Q: What does TPSS give for Ga2AlN3 (P3m1)?
A: The mean atomic volume is 11 A^3/atom.